Computed values

HSEsol gives RhAg2 in I4/mmm a cell volume (6 atoms) of 94.26 Å³.

AM05 predicts that GaN in No. 187 has a cell volume of 19.84 Å³ and a number of atoms in the cell of 2.

DFT (PBEsol) predicts that Ti2SeS in Pmc21 has a cell volume of 126.5 Å³ and a number of atoms in the cell of 8.

r²SCAN+rVV10 predicts that Ga$_3$S$_4$ in No. 63 has a cell volume (Z = 8) of 1284 Å³.

PET-MAD-S 1.6 (machine-learned potential) predicts that Hf3N2 in C2/m has a cell volume (10 atoms) of 138.1 Å³ and a volume per atom of 13.81 Å³.

HSE06 hybrid DFT gives ClMoNa$_3$O$_4$ in No. 129 a cell volume of 301.7 Å³ and a number of formula units Z of 2.

DFT (PBEsol) gives HfO$_8$TiZr$_2$ in No. 21 a cell volume of 321.4 Å³ and a number of formula units Z of 2.

AM05+U gives Cu$_3$NbSe$_3$Te in No. 160 a cell volume (hexagonal axes, Z = 3) of 564.8 Å³.

r2SCAN meta-GGA predicts that Ag$_4$Ba$_3$S$_6$Sr in No. 8 has a cell volume of 705.8 Å³, a number of formula units Z of 2 and a volume per atom of 25.21 Å³.

PET-MAD-S 1.6 (machine-learned potential) predicts that F$_6$LuY in No. 10 has a cell volume (Z = 1) of 113.5 Å³.

r2SCAN meta-GGA gives Mg$_3$Pd$_4$Sb in No. 166 a cell volume (hexagonal axes, Z = 3) of 392.9 Å³.

DFT (PBE) predicts that Hf2AgCd in P4mm has a cell volume of 83.55 Å³ and a number of formula units Z of 1.

r²SCAN+SOC gives Mo$_2$Ru$_5$W in No. 42 a cell volume of 458.3 Å³ and a number of formula units Z of 4.

GFN1-xTB (tight binding) gives ε-Ti2N in P42/mnm a cell volume of 73.87 Å³ and a number of formula units Z of 2.

DFT (PBEsol) predicts that C$_4$CaN$_4$PbS$_4$ in No. 5 has a cell volume (Z = 2) of 490.5 Å³.

SevenNet-0 (machine-learned potential) gives LaO$_6$RuSr$_2$ in No. 123 a cell volume (Z = 1) of 160.8 Å³.

MACE-MPA-0 (machine-learned potential) gives Pd$_3$PtSn$_4$ in No. 6 a cell volume (Z = 1) of 159.8 Å³ and a volume per atom of 19.98 Å³.

r²SCAN+D3(BJ)-ATM gives CdSSe$_2$Zn$_2$ in No. 8 a cell volume of 277.9 Å³ and a number of atoms in the cell of 12.

r2SCAN meta-GGA gives AuLaPd in No. 63 a cell volume of 276.4 Å³ and a number of formula units Z of 4.

PET-OMat-S (machine-learned potential) gives monoclinic AgCNS a cell volume of 652.9 Å³, a number of atoms in the cell of 32 and a volume per atom of 20.40 Å³.

MACE-MPA-0 (machine-learned potential) predicts that MgO$_2$Zn in No. 8 has a cell volume of 392.2 Å³ and a number of formula units Z of 8.

r2SCAN meta-GGA gives HfNiSi$_2$Zr in No. 12 a cell volume of 314.4 Å³, a number of formula units Z of 4 and a volume per atom of 15.72 Å³.

r²SCAN+U gives CrO$_4$SiSr in No. 15 a cell volume (Z = 4) of 376.0 Å³ and a volume per atom of 13.43 Å³.

r2SCAN meta-GGA gives CrRh2 in Cm a cell volume of 155.4 Å³, a number of atoms in the cell of 12 and a volume per atom of 12.95 Å³.